Simulation summary

r2SCAN predicts that Li3BeAsS (space group P4/nmm) (remark: without LO-TO splitting) has a top optical phonon of 569 cm⁻¹.